Computed values

Calculations on C15H14N2O in P-1 with r2SCAN+rVV10 yield a C11 of 18.7 GPa, a C12 of 9.9 GPa, a C13 of 9.3 GPa, a C22 of 30.2 GPa, a C23 of 6.8 GPa and a C33 of 22.7 GPa. With r2SCAN, we obtain for NiPt3B2 in Pm a C11 of 238 GPa, a C12 of 176 GPa, a C13 of 205 GPa, a C22 of 318 GPa, a C23 of 181 GPa and a C33 of 308 GPa. With r2SCAN+rVV10, we obtain for LaBiIn2Se4 in P2/m a C46 of 13.8 GPa. With r2SCAN+rVV10, we obtain for Cs3PaPu2S6 in C2/m a C11 of 73.5 GPa, a C12 of 17.1 GPa, a C13 of 25.4 GPa, a C22 of 74.7 GPa, a C23 of 25.6 GPa and a C33 of 80.2 GPa. Calculations on C9H10Br2N2O3 in P-1 with r2SCAN+rVV10 yield a C44 of 3.6 GPa, a C55 of 6.0 GPa, a C66 of 6.4 GPa, a C14 of 0.7 GPa, a C15 of -2.4 GPa and a C16 of 1.1 GPa. Calculations on HgBi2 in P-3m1 with r2SCAN+rVV10 yield a C11 of 54.4 GPa, a C12 of 12.3 GPa, a C13 of 23.1 GPa, a C33 of 27.7 GPa, a C44 of 16.2 GPa and a C14 of -11.7 GPa. Calculations on HfNi4As2 in P4_2/mnm with r2SCAN yield a C11 of 250 GPa, a C12 of 151 GPa, a C13 of 159 GPa, a C33 of 288 GPa, a C44 of 74.1 GPa and a C66 of 73.5 GPa. Calculations on Ca2Pt2Al in C2/c with r2SCAN yield a C44 of 31.4 GPa, a C55 of 42.9 GPa, a C66 of 48.3 GPa, a C15 of -13.4 GPa, a C25 of 2.5 GPa and a C35 of -11.7 GPa. Calculations on Ba2In2O5 in I-42m with r2SCAN yield a C11 of 153 GPa, a C12 of 59.0 GPa, a C13 of 84.4 GPa, a C33 of 117 GPa, a C44 of 39.0 GPa and a C66 of 35.6 GPa. Calculations on Cs2AgCeBr6 in Fm-3m with r2SCAN+U yield a C11 of 37.2 GPa, a C12 of 16.2 GPa and a C44 of 7.0 GPa. Calculations on Gd7Ti8O26 in P1 with r2SCAN+U yield a C24 of -22.8 GPa, a C25 of 6.2 GPa, a C26 of -4.1 GPa, a C34 of -17.7 GPa, a C35 of 2.3 GPa and a C36 of -0.7 GPa. Calculations on β-gallium selenide in P6_3/mmc with r2SCAN+rVV10 yield a C11 of 104 GPa, a C12 of 27.3 GPa, a C13 of 9.4 GPa, a C33 of 34.5 GPa and a C44 of 9.0 GPa. With r2SCAN, we obtain for Nb5RuPt4 in P4/mmm a C11 of 420 GPa, a C12 of 108 GPa, a C13 of 189 GPa, a C33 of 395 GPa, a C44 of 126 GPa and a C66 of 45.2 GPa. Calculations on Cs3BiO3 in P2_13 with r2SCAN+rVV10 and r2SCAN yield a C11 of 28.1 GPa, a C12 of 17.7 GPa and a C44 of 10.7 GPa. With r2SCAN+U, we obtain for CoCrV4O12 in P1 a C11 of 114 GPa, a C12 of 52.4 GPa, a C13 of 54.3 GPa, a C22 of 137 GPa, a C23 of 37.1 GPa and a C33 of 119 GPa. With r2SCAN+U, we obtain for NiV3O8 in P1 a C24 of -1.2 GPa, a C25 of -1.4 GPa, a C26 of 7.2 GPa, a C34 of -12.9 GPa, a C35 of 6.5 GPa and a C36 of 5.5 GPa.